Calculations on InSe (space group R3m) with HSE06+D3 yield a unit cell volume (hexagonal axes, 12 atoms) of 337.3 Å³.